First-principles data

Task: estimate the DFT-r2SCAN result for orthorhombic Mo3NbCN3 (Amm2, #38).
Answer: unit cell volume (16 atoms) 165.9 Å³

Task: estimate the r2SCAN+U result for monoclinic Rb2Ni(SeO4)2·6H2O (P2_1/c, #14).
Answer: cell volume V (62 atoms) 711.1 Å³

Q: What does DFT-r2SCAN give for hexagonal LaRhPb (P-62m, #189)?
A: The unit cell volume (Z = 3) is 216.1 Å³.

Task: estimate the DFT-HSE06 result for orthorhombic WV3C4 (Pmm2, #25).
Answer: unit-cell volume (8 atoms) 74.80 Å³ and volume per atom 9.350 Å³